Simulation summary

When Pb6S3SeTe2 (space group P2/m) is calculated with DFT-PBE, the volume of the conventional unit cell (12 atoms) is 364.3 Å³.
We ran DFT-HSE06 on gallium(III) telluride (space group P61) and found that its cell volume (30 atoms) is 967.0 Å³.
When Ba4Sr9Ca2 (space group P-1) is calculated with DFT-r2SCAN, the volume of the conventional unit cell is 1685 Å³, the number of formula units Z is 2 and the volume per atom is 56.17 Å³.
We ran PET-OMat-S (machine-learned potential) on BaSrSi3 (space group Amm2) and found that its unit cell volume is 528.7 Å³ and its number of formula units Z is 4.
We ran PET-OMat-S (machine-learned potential) on titanium monosilicide (space group Cmmm) and found that its unit cell volume (4 atoms) is 58.46 Å³.
When YAlO3 (space group Pnma) is calculated with DFT-r2SCAN, the unit cell volume is 203.4 Å³ and the number of atoms in the cell is 20.
We ran DFT-PBEsol on PbZn4SeTe4 (space group I4/mmm) and found that its cell volume V (20 atoms) is 477.5 Å³.
We ran DFT-PBEsol on LaCuC2 (space group Cmcm) and found that its unit cell volume (16 atoms) is 215.8 Å³ and its volume per atom is 13.49 Å³.
When Ga4N3P (space group R3m) is calculated with PET-OMat-S (machine-learned potential), the unit-cell volume (hexagonal axes, 24 atoms) is 329.2 Å³.
When CuAl2-type dichromium boride is calculated with DFT-PBEsol, the unit cell volume is 109.6 Å³ and the number of atoms in the cell is 12.
We ran HSE06+D3 on HgBr2 (space group I-42d) and found that its cell volume V (12 atoms) is 383.9 Å³.
We ran DFT-PBEsol on Sc3Al2N5 (space group R-3m) and found that its conventional cell volume (hexagonal axes) is 301.5 Å³ and its number of formula units Z is 3.
When AgNiVO4 (space group Pnma) is calculated with r2SCAN+rVV10, the unit cell volume (Z = 4) is 319.5 Å³.
We ran WC on B2 LuZn (space group Pm-3m) and found that its unit cell volume is 39.41 Å³, its number of atoms in the cell is 2 and its volume per atom is 19.70 Å³.
We ran DFT-PBE on ordered PbTe0.75S0.25 (space group Pm-3m) and found that its cell volume is 267.7 Å³ and its number of atoms in the cell is 8.
We ran MACE-MPA-0 (machine-learned potential) on ZrCuGe2 (space group P4/nmm) and found that its unit cell volume (Z = 2) is 134.3 Å³.
When CaCu2Ga3 (space group P6/mmm) is calculated with DFT (LDA), the unit cell volume (Z = 1) is 95.31 Å³.
We ran DFT-r2SCAN on NiRh2Pt (space group I4/mmm) and found that its unit cell volume is 108.1 Å³ and its number of formula units Z is 2.
We ran DFT-r2SCAN on Mg3CdSc6Ag2 (space group I4mm) and found that its cell volume V (24 atoms) is 522.5 Å³.
When TiRuIr2Si5 (space group P3m1) is calculated with DFT-r2SCAN, the unit-cell volume is 140.0 Å³ and the number of formula units Z is 1.
We ran DFT-PBEsol on Hg4Zn2SeS2Te3 (space group Pm) and found that its unit cell volume (Z = 1) is 337.5 Å³.
When SrMgHfTiO6 (space group Pmm2) is calculated with DFT-PBEsol, the volume of the unit cell is 130.4 Å³ and the number of formula units Z is 1.
When Cd2Hg8Se3STe6 (space group Pm) is calculated with PET-OMAD-S (machine-learned potential), the unit cell volume (20 atoms) is 635.9 Å³ and the volume per atom is 31.80 Å³.
When MgGe2Br6 (space group P-3m1) is calculated with rVV10, the volume of the conventional unit cell is 261.1 Å³, the number of atoms in the cell is 9 and the volume per atom is 29.01 Å³.